DFT results

We ran r²SCAN+D3(BJ) on H substituting for O (site 1 of 3) in theta-Al2O3 in C2/m (4.17% H) and found that its total magnetization of the cell is 1 Bohr magnetons and its largest atomic spin magnetic moment is 0.082 Bohr magnetons.